Calculated properties

## CrPSSe3 (C2/m), (1 1 1) surface, outermost layer Se, subsurface CrS, from the bulk band edges
r2SCAN+rVV10 results
CBM depth below vacuum: 4.90 eV